crystal, space group, case, experiment, functional, remark, result
RbGa3, I-4m2, -, -, DFT (r2SCAN), signs depend on the cell's orientation, d15 4.8 pC/N; d31 -0.2 pC/N
RuGa3, P4_2/mnm, "Ge dopant on a Ga site, 8j site at (0.35, 0.35, 0.27)", -, r2SCAN with HSE06 band edges, further charges may be stable, donor level (0/+) above Ev 0.79 eV; donor level (0/+) below Ec 0.01 eV
Y8CSe4S3, R-3m, -, -, DFT (r2SCAN), -, interband ε2 at 0.5 eV 50; interband ε2 at 0.75 eV 28; interband ε2 at 1 eV 19; interband ε2 at 1.25 eV 16; interband ε2 at 1.5 eV 13; interband ε2 at 2 eV 4.6
Ag2Zn3F8, C2/m, "Ag vacancy, in the growth that favours it most", -, r2SCAN with HSE06 band edges, "further charges may be stable; Its formation energy is below zero at every Fermi level, so either the crystal takes up this defect in bulk, or a competing phase that would limit it isn't listed", defect formation energy of the 0 charge state for EF at the valence band edge -0.16 eV; defect formation energy of the -1 charge state for EF at the valence band edge 1.81 eV
AgCuAl2Te4, I-42m, -, -, DFT (r2SCAN), -, second-order elastic constant C13 42.48 GPa; second-order elastic constant C33 70.60 GPa; second-order elastic constant C44 28.08 GPa; Poisson's ratio (Hill) 0.321; polycrystalline longitudinal elastic wave velocity vl 3.922 km s⁻¹; transverse wave speed cT in a polycrystalline solid 2.015 km s⁻¹
NbMoMn4, F-43m, -, -, DFT (r2SCAN), -, interband ε2 at 3 eV 24; interband ε2 at 5 eV 11
CrAsS4, C2/m, -, -, r2SCAN+rVV10, -, energy above hull (E_hull) 67 meV atom⁻¹; cohesive energy 3.63 eV/atom; ρ 3.66 g cm⁻³
Ca6P2NCl3, C2/m, -, -, r2SCAN shifted to the HSE06 gap, -, refractive index at 589 nm normal to the ab plane 2.28; refractive index at 589 nm for light polarized along b 2.39; index of refraction for a-polarized light (589 nm) 2.39
Ni2V4O9, Cc, -, -, r2SCAN+U, -, hole effective mass at 17 degrees from the direction perpendicular to the bc plane 8.3 m_0; hole effective mass along the b axis 8.5 m_0; hole effective mass at 17° from the c axis 14 m_0
SrYCuS3, P2_1/m, -, -, DFT (r2SCAN), -, heat capacity per unit mass at constant volume and 298 K 0.415 J g⁻¹ K⁻¹
HfTiSnC, P-3m1, -, -, DFT (r2SCAN), -, ρ × λ (worst axis) 32.7 ×10⁻¹⁶ Ω m²
CuCd2Sn3O6, P4mm, -, -, DFT-LDA, -, D(E) averaged from about 0.4 eV below to about 0.4 eV above EF 0.166 states/eV per atom
SrZn2O3, Immm, "(001) biaxial strain, ε∥ = -4.5%, ε⊥ = 0", -, hybrid DFT (HSE06), -, theoretical energy gap 3.11 eV
V3O4, I4_1/amd, -, -, hybrid DFT (HSE06), -, highest magnetic moment on any atom 1.81 μB; μ_0M_s 0.00 T; energy by which FM order is favored over the best competing order -86 meV per magnetic atom
Y2Bi2O, C2/m, -, -, DFT (r2SCAN), -, second-highest principal plasma energy divided by the highest 0.90; flat-surface solar absorptance 58 %; visible light transmittance of a film 200 nm thick 0.00 %; plasmonic FOM (−Re ε/Im ε) at 555 nm 0.00; 555 nm reflectivity 41 %; variation of reflectance R with polarisation at 555 nm 21 points
"tetragonal Pt3Ge(211) deposited on cubic TiC(100), lattice match 2", -, -, -, r2SCAN+rVV10, -, ideal work of separation (W_sep) 3.00 J/m^2; shortest interatomic distance across the interface 2.03 Å; Φ(Pt3Ge) − Φ(TiC) 0.567 eV
NiSb2F8, C2/c, -, -, r2SCAN+U, -, theoretical dE_g^dir/d ln V -1.23 eV; d ln M/d ln V -0.02; inverse volume compressibility 14.3 GPa
C6H5O7PSSn2, P-1, -, -, r2SCAN+rVV10, -, stiffness coefficient c45 8.0 GPa; stiffness coefficient c46 -1.2 GPa; stiffness coefficient c56 -0.5 GPa
Rb2NaCrOF5, Fmm2, -, -, r2SCAN+U, -, energy above hull (E_hull) 74 meV atom⁻¹; ρ 4.03 g cm⁻³
Zn3O(SO4)2, P21/m, "interstitial O, in the growth that favours it most", -, r2SCAN with HSE06 band edges, -, formation energy (EF = Eg/2) 3.06 eV
LaNi4P2, P4_2/mnm, -, -, DFT (r2SCAN), -, plasma energy 2.62 eV; r.m.s. Fermi speed 2.05 ×10⁵ m/s; figure of merit ρ0λ 16.7 ×10⁻¹⁶ Ω m²; lowest Drude plasma frequency 2.44 eV; maximum plasma energy ħω_p 2.95 eV; product of resistivity and electron mean free path along the most favourable axis 15.3 ×10⁻¹⁶ Ω m²
ordered CuIn0.5Al0.5Se2, I-42m, conduction-band electrons, -, HSE06 + spin-orbit coupling, -, Seebeck coefficient at 900 K and a carrier concentration of 1e+18 cm⁻³ -395 uV/K; Seebeck coefficient at 900 K and a carrier concentration of 1e+19 cm⁻³ -209 uV/K; Seebeck coefficient at 900 K and a carrier concentration of 1e+20 cm⁻³ -94 uV/K
EuThSi2O7, C2, -, -, r2SCAN shifted to the HSE06 gap, -, index of refraction at 589 nm almost perpendicular to the ab-plane 1.75; refractive index at 589 nm for light polarized along b 1.83; refractive index at 589 nm in a direction 4° from the a axis 1.85
cadmium oxide (CdO), P6_3/mmc, (0001) facet, -, DFT (r2SCAN), -, E_vac − E_VBM 5.33 eV
C7H13ClN2O5, P21/c, +3.6% shear strain between [001] and [010], -, rVV10, -, mean nearest-neighbour distance 1.196 Å; d_min(C–first shell) 1.090 Å
"I-42d CdSnP2(100) on F-43m CuI(100), fit 2", -, -, -, r2SCAN+rVV10, -, shortest interatomic distance across the interface 2.20 Å
scheelite-type YVO4, I41/a, Cl on O's site, -, r2SCAN with HSE06 band edges, further charges may be stable, emission linewidth at 300 K for hole capture by the 0 charge state 0.64 eV
CaMoO3, Pnma, -, "density = 5.171 g/cm³ (perovskite type, X-ray cell volume)", r2SCAN+U, -, ρ 5.10 g cm⁻³; energy relative to competing phases 6 meV atom⁻¹
Ba2MgMo4O10(SeO3)4, P1, -, -, r2SCAN+U, -, number of 2p electrons per oxygen atom in filled states 4.8; centroid of the occupied O 2p PDOS (E_VBM = 0) -3.74 eV
CaMg2Rh2, P4/mbm, -, -, DFT (r2SCAN), -, position of the reflectivity dip 460 nm; reflectivity at the dip wavelength 49 %
"amorphous Ge–As–Te–Se (44 at.% Ge, 26 at.% As, 10 at.% Te and 20 at.% Se)", -, -, -, r2SCAN+rVV10, a learned potential made the glass; its conductivities tend to be high, Cahill-Pohl lower limit to the thermal conductivity at 300 K 0.39 W/(m·K); high-temperature minimum thermal conductivity (Cahill model) 0.40 W/(m·K); vL 2.99 km s⁻¹; vT 1.67 km s⁻¹
Cs3LaI6, P4_2/m, -, -, r2SCAN+rVV10, -, ⟨V_Bader⟩(Cs) 40.8 Å³; ⟨V_Bader⟩(La) 22.8 Å³; ⟨V_Bader⟩(I) 55.1 Å³